DFT results

triclinic CoGeNS₂ (P1, #1) by r2SCAN+rVV10 -> volumetric mass density 3.48 g/cm³, energy relative to competing phases 209 meV/atom, energy of cohesion 4.20 eV/atom